AgPdSn2F11 (C2/m) by r2SCAN => largest sphere-integrated spin magnetic moment 1.45 Bohr magnetons
SF2 (P42/mnm) by HSE06 => calculated min. direct gap 2.48 eV